DFT results

crystal  space group  case  method  result
Y2HfFe9 intermetallic  #166  -  r2SCAN  ω_p 2.90 eV; rms band velocity at the Fermi level 2.82 ×10⁵ m/s; resistivity–mean free path product (ρλ) 20.3 ×10⁻¹⁶ Ω m²; lowest Drude plasma frequency 2.40 eV; largest principal value of ω_p 3.11 eV; ρ × λ (best axis) 18.1 ×10⁻¹⁶ Ω m²
Al6Sn5  R-3c  -  MACE-MPA-0 (machine-learned potential)  Hill-averaged shear modulus G_H 10.57 GPa; Young's modulus (Voigt–Reuss–Hill average) 29.56 GPa; elastic constant C11 62.77 GPa; elastic constant C12 36.59 GPa; elastic constant C13 40.66 GPa; elastic constant C33 78.48 GPa
Fe5NiPt4 intermetallic  #47  -  r2SCAN  net magnetic moment μ 1.80 μB/atom
calcium phosphide Ca3P4  #43  -  HSE06  calculated electronic band gap 1.47 eV
Br8 Na1 Pb2 Sb1  #10  -  r2SCAN+rVV10  calculated electronic band gap 2.31 eV
CaInAl intermetallic  #62  -  r2SCAN  stiffness coefficient c44 36.1 GPa; stiffness coefficient c55 31.0 GPa; stiffness coefficient c66 31.4 GPa
strontium calcium zinc phosphide SrCaZnP2  #36  V_{Ca} center, in the growth that favours it most  r2SCAN with HSE06 band edges  defect formation energy at the valence band maximum (q = +2) 2.83 eV; defect formation energy at the valence band maximum (q = 0) 2.81 eV; defect formation energy at the valence band maximum (q = -1) 2.83 eV; defect formation energy at the valence band maximum (q = -2) 2.91 eV
palladium titanium telluride PdTiTe4  #10  -  r2SCAN+rVV10  stiffness coefficient c11 34.9 GPa; stiffness coefficient c12 25.4 GPa; stiffness coefficient c13 30.4 GPa; stiffness coefficient c22 85.8 GPa; stiffness coefficient c23 27.1 GPa; stiffness coefficient c33 75.8 GPa